Computed values

Ge7Si9 (P1, triclinic) by r2SCAN shifted to the HSE06 gap -> 589 nm refractive index for polarization 19° off the c-axis 4.08, n(589 nm) at 19° from the b axis 4.09, RI at 589 nm (vibration direction 3° from a) 4.11
gallium antimonide–GaAs1−xSbx (x = 0.75) heterointerface, strained to InP0.75Sb0.25 (001) by HSE06 + SOC -> conduction band discontinuity ΔE_c (positive if higher in GaAs0.25Sb0.75) -0.304 eV, valence band discontinuity ΔE_v (positive if higher in GaSb) 0.114 eV, theoretical E_g(GaSb) 0.646 eV, theoretical E_g(GaAs0.25Sb0.75) 0.456 eV
W2InN5 (P4_2/mnm, tetragonal) by DFT (r2SCAN) -> E_form 0.00 eV/atom
Zr4AsP3 (R-3m, rhombohedral) by DFT (r2SCAN) -> E_form -1.46 eV/atom
InScLi2Cl6 (R-3, rhombohedral) by r2SCAN+rVV10 -> energy spacing of the two uppermost valence bands 1.29 eV
Pt14NiW (P4/mmm, tetragonal) by DFT (r2SCAN) -> density of states at the Fermi level 1.09 per eV per atom
TaWS3Se (P3m1) by HSE06+D3(BJ) -> near-Fermi-level density of states (DOS, window half-width ≈ 0.4 eV) 0.280 states/eV per atom
AmNaFr2Br6 (Fm-3m, cubic) by r2SCAN+rVV10 -> mean Fr Bader volume 45.5 Å3, mean Na Bader volume 8.9 Å3, mean Am Bader volume 20.2 Å3, mean Br Bader volume 41.2 Å3